DFT results

CoMnFeO₄ [P4₁22]; r2SCAN+U; calculated least direct gap 0.77 eV
Li₂Ba₂ThS₅ [C2/m]; r2SCAN+rVV10; calculated least direct gap 2.41 eV; calculated band gap with spin-orbit coupling 2.14 eV
TiTcRhGe [F4̄3m]; HSE06; calculated least direct gap 0.68 eV; calculated band gap with spin-orbit coupling 0.60 eV; calculated least direct gap with spin-orbit coupling 0.66 eV
PrSBr [P2₁/c]; HSE06 (remark: 4f levels left out); calculated least direct gap 3.57 eV
OsBr₆Cl [C2/c]; r2SCAN+rVV10; calculated least direct gap 0.62 eV; calculated band gap with spin-orbit coupling 0.45 eV
ordered AgGa₀.₅Al₀.₅Se₂ [I4̄]; GW (G0W0 from r2SCAN); calculated least direct gap 2.04 eV; quasiparticle weight at valence top 0.77; quasiparticle weight at conduction bottom 0.80; calculated band gap with spin-orbit coupling 2.00 eV; calculated least direct gap with spin-orbit coupling 2.00 eV
Ba₂LaBiO₆ [Fm3̄m]; r²SCAN; calculated least direct gap 3.04 eV; calculated band gap with spin-orbit coupling 2.86 eV; vs observed: Ba2LaBiO6 (monoclinic double perovskite, C2/m): optical gap 1.77 eV (powder, diffuse reflectance); Ba2LaBiO6 (phase not stated): optical gap 1.77 eV (powder, diffuse reflectance)
CuScSnTe₃ [P2₁/m]; HSE06; calculated least direct gap 1.38 eV; calculated band gap with spin-orbit coupling 0.79 eV; calculated least direct gap with spin-orbit coupling 1.30 eV
NaCaBiF6 [P3]; HSE06; calculated least direct gap 6.98 eV; calculated band gap with spin-orbit coupling 5.36 eV; calculated least direct gap with spin-orbit coupling 5.78 eV
IrBr₂Cl [C2/m]; HSE06; calculated least direct gap 3.02 eV; calculated band gap with spin-orbit coupling 2.91 eV; calculated least direct gap with spin-orbit coupling 2.97 eV
Rb₂Pu(BO₃)₂ [R3̄m]; HSE06; calculated least direct gap 2.82 eV
CsEuBrCl2 [P4/mbm]; HSE06; calculated least direct gap 3.19 eV
Sn3As2Te6 [R-3m]; r2SCAN+rVV10; calculated least direct gap 0.11 eV; calculated band gap with spin-orbit coupling 0.00 eV
Cs₂RbPu₃F₁₂ [R3̄m]; HSE06; calculated least direct gap 3.11 eV
C6H18I6N2Pb [P21/c]; r2SCAN+rVV10; calculated least direct gap 2.56 eV; calculated band gap with spin-orbit coupling 1.73 eV
Ba₂MgV₂Si₄O₁₄ [P1]; r2SCAN+U; calculated least direct gap 1.24 eV